Simulation summary

At the r²SCAN level, SrAg$_{2}$Te$_{2}$ (Pnma, #62) shows a band gap E$_{g}$ neglecting spin-orbit coupling (r2SCAN) of 1.12 eV.
At the r²SCAN level, SrCaSn$_{2}$Br$_{8}$ (P2/m, #10) shows a band gap E$_{g}$ neglecting spin-orbit coupling (r2SCAN) of 2.80 eV.
According to r²SCAN, K$_{4}$Nb$_{2}$O$_{7}$ (C2/m, #12) has a band gap E$_{g}$ neglecting spin-orbit coupling (r2SCAN) of 4.61 eV.
According to r²SCAN, PtTiF$_{6}$ (C2/m, #12) has a band gap E$_{g}$ neglecting spin-orbit coupling (r2SCAN) of 1.76 eV.
At the r²SCAN level, C5H4BrClCuN (P21/c) shows a band gap E$_{g}$ neglecting spin-orbit coupling (r2SCAN) of 1.60 eV.
According to r²SCAN, MgZn7O8 (P3m1) has a band gap E$_{g}$ neglecting spin-orbit coupling (r2SCAN) of 1.54 eV.
According to r²SCAN, C$_{13}$H$_{13}$ClN$_{2}$O$_{2}$ (P2$_{1}$, #4) has a band gap E$_{g}$ neglecting spin-orbit coupling (r2SCAN) of 3.23 eV.
At the r²SCAN level, NaCaLaF6 (P3) shows a band gap E$_{g}$ neglecting spin-orbit coupling (r2SCAN) of 7.45 eV.
At the r²SCAN level, Sr2SnBiAs (P21/m) shows a band gap E$_{g}$ neglecting spin-orbit coupling (r2SCAN) of 0.31 eV.
At the r²SCAN level, In$_{2}$TiF$_{6}$ (C2/m, #12) shows a band gap E$_{g}$ neglecting spin-orbit coupling (r2SCAN) of 1.33 eV.
According to r²SCAN, wurtz-kesterite Li$_{2}$ZnGeSe$_{4}$ has a band gap E$_{g}$ neglecting spin-orbit coupling (r2SCAN) of 2.30 eV. In the lab, Li2ZnGeSe4 (Pc) shows a band gap of 1.86 eV (monoclinic).
At the r²SCAN level, RbNbSi$_{3}$O$_{9}$ (P-6c2, #188) shows a band gap E$_{g}$ neglecting spin-orbit coupling (r2SCAN) of 4.01 eV.
According to r²SCAN, Ag$_{3}$Bi$_{3}$ZrS$_{8}$ (R-3m, #166) has a band gap E$_{g}$ neglecting spin-orbit coupling (r2SCAN) of 1.06 eV.
At the r²SCAN level, SnP$_{7}$ (P2$_{1}$/c, #14) shows a band gap E$_{g}$ neglecting spin-orbit coupling (r2SCAN) of 0.71 eV.